Simulation summary

When NbRuPtZn (space group I-4m2) is calculated with DFT-r2SCAN, the volume of the unit cell is 119.4 Å³ and the number of atoms in the cell is 8.